Computed values

antifluorite Na2S; DFT-PBEsol; Poisson's ratio (Hill average): 0.243; longitudinal speed of sound in a polycrystal: 5.360 km/s; transverse speed of sound in a polycrystal: 3.123 km/s; elastic Debye temperature: 362.9 K
PtMg3 (Pm-3m); PET-OMat-S (machine-learned potential); Poisson's ratio (Hill average): 0.294; longitudinal speed of sound in a polycrystal: 4.225 km/s; transverse speed of sound in a polycrystal: 2.280 km/s; elastic Debye temperature: 289.2 K
La3RuSi (Pm-3m); SOGGA; Poisson's ratio (Hill average): 0.307; longitudinal speed of sound in a polycrystal: 4.030 km/s; transverse speed of sound in a polycrystal: 2.126 km/s; elastic Debye temperature: 229.1 K
Y2NiZn (#225); HSEsol; Poisson's ratio (Hill average): 0.308
Ga2Se2S (#160); rev-vdW-DF2; Poisson's ratio (Hill average): 0.290